{"formula": "Sn2SeS", "sg": "C2/m", "xc": "PET-OMat-S (machine-learned potential)", "conventional cell volume [Å³]": 421.6, "number of atoms in the cell": 16, "volume per atom [Å³]": 26.35}
{"formula": "intermetallic Cu2Be", "sg": "P-3m1", "xc": "r2SCAN", "conventional cell volume (Z = 1) [Å³]": 31.08, "volume per atom [Å³]": 10.36}
{"formula": "iron gallium germanide (Fe5Ga2Ge)", "sg": "I4/mmm", "xc": "r2SCAN", "conventional cell volume (16 atoms) [Å³]": 201.1, "volume per atom [Å³]": 12.57}
{"formula": "C7H5N3O6", "sg": "P-1", "xc": "HSE06+D3", "conventional cell volume (42 atoms) [Å³]": 439.3}
{"formula": "AsPTe3", "sg": "Cm", "xc": "rVV10", "conventional cell volume [Å³]": 589.4, "number of atoms in the cell": 20}
{"formula": "La3Tl3S3Te2Se", "sg": "Cm", "xc": "PET-OMat-S (machine-learned potential)", "conventional cell volume (Z = 2) [Å³]": 798.9}
{"formula": "beta-AlGaO3", "xc": "PET-OMAD-S (machine-learned potential)", "conventional cell volume [Å³]": 201.8, "number of atoms in the cell": 20}
{"formula": "orthorhombic SBT", "sg": "Cmc21", "xc": "r2SCAN", "conventional cell volume [Å³]": 775.6, "number of atoms in the cell": 56, "volume per atom [Å³]": 13.85}
{"formula": "vanadium monosulfide", "sg": "P-6m2", "xc": "LDA", "conventional cell volume (Z = 1) [Å³]": 25.01}
{"formula": "intermetallic MgCu6In", "sg": "P-6m2", "xc": "r2SCAN", "conventional cell volume (Z = 1) [Å³]": 107.2}
{"formula": "K2O3Se", "sg": "P-3m1", "xc": "r²SCAN+D3(BJ)", "conventional cell volume (12 atoms) [Å³]": 223.7}
{"formula": "intermetallic SrAu2In5", "sg": "C2/m", "xc": "PBEsol", "conventional cell volume [Å³]": 388.7, "number of formula units Z": 2}